First-principles data

Cd₂AsCl in P6̄m2, hexagonal was studied in r²SCAN, where its volume of the conventional unit cell equals 96.82 Å³, its number of atoms in the cell equals 4 and its volume per atom equals 24.20 Å³.
Bi₄CdPd₃Sr₂ in P4̄m2, tetragonal was studied in HISS, where its unit cell volume (Z = 1) equals 262.8 Å³ and its volume per atom equals 26.28 Å³.
bcc Fe in Im-3m was studied in GGA-PBEsol, where its volume of the conventional unit cell equals 21.65 Å³ and its number of atoms in the cell equals 2.
Nb2MoWPt2Al10 in Fmm2 was studied in GGA-PBEsol, where its unit cell volume equals 970.9 Å³, its number of formula units Z equals 4 and its volume per atom equals 15.17 Å³.
Within GGA-PBEsol, CuNb₄ in Fmmm, orthorhombic is found to have a conventional cell volume (Z = 4) of 327.3 Å³.
Within r²SCAN, Mg2STe in P3m1 is found to have a volume of the conventional unit cell of 222.9 Å³, a number of formula units Z of 2 and a volume per atom of 27.86 Å³.
SiGe in Pm, monoclinic was studied in Tersoff (force field), where its unit cell volume equals 170.2 Å³, its number of formula units Z equals 4 and its volume per atom equals 21.27 Å³.
titanium dibromide in P3̄m1, trigonal was studied in r²SCAN+U+rVV10, where its unit cell volume (Z = 1) equals 81.60 Å³.
Within HSE, CuTa₂Hf in P4/mmm, tetragonal is found to have a cell volume of 70.57 Å³ and a number of atoms in the cell of 4.
Ag2CdGeSe4 in I-4 was studied in r²SCAN, where its conventional cell volume (16 atoms) equals 423.5 Å³.
Within SevenNet-0 (machine-learned potential), NiIr₂CoSi₄ in Pm, monoclinic is found to have a cell volume V of 105.2 Å³ and a number of formula units Z of 1.
Within GGA-PBEsol, NbTiC₂ in P4/mmm, tetragonal is found to have a volume of the conventional unit cell of 41.97 Å³ and a number of atoms in the cell of 4.
CaSr₄Ba in P4/mmm, tetragonal was studied in GGA-PBEsol, where its unit cell volume equals 303.3 Å³ and its number of atoms in the cell equals 6.
PtO₅Se in I4̄, tetragonal was studied in r²SCAN+rVV10, where its volume of the conventional unit cell equals 158.1 Å³ and its number of atoms in the cell equals 14.
Ag7PbP3S12 in P21/c was studied in revPBE (remark: it relaxed far from the starting structure), where its volume of the conventional unit cell equals 2267 Å³ and its number of formula units Z equals 4.
Within MS2, ZnCdSe₂ in P4̄m2, tetragonal is found to have a unit-cell volume (4 atoms) of 102.0 Å³.
Within HISS+SOC, GaCuZr in P6₃/mmc, hexagonal is found to have a unit cell volume of 99.28 Å³ and a number of formula units Z of 2.
Al₃Fe₂Mn in Cmmm, orthorhombic was studied in MACE-MPA-0 (machine-learned potential), where its unit-cell volume (12 atoms) equals 180.6 Å³ and its volume per atom equals 15.05 Å³.
Within r²SCAN+rVV10, Sr6Bi2Mg2Te5 in R-3m is found to have a unit cell volume (hexagonal axes) of 1589 Å³, a number of formula units Z of 3 and a volume per atom of 35.31 Å³.
Within r²SCAN-L, WC-type ZrSe in P6̄m2, hexagonal is found to have a unit cell volume (2 atoms) of 40.46 Å³ and a volume per atom of 20.23 Å³.
Within r²SCAN, Ni₆Fe₅Ge in Immm, orthorhombic is found to have a unit-cell volume of 271.8 Å³ and a number of atoms in the cell of 24.
TiYBr₂Cl₄ in P1, triclinic was studied in PET-OMat-S+D3(BJ) (machine-learned potential), where its unit cell volume (Z = 1) equals 224.0 Å³.
ferruccite (sodium tetrafluoroborate) was studied in LDA, where its unit cell volume equals 253.4 Å³ and its number of formula units Z equals 4.
YP2 in P6/mmm was studied in r²SCAN, where its cell volume equals 55.96 Å³ and its number of formula units Z equals 1.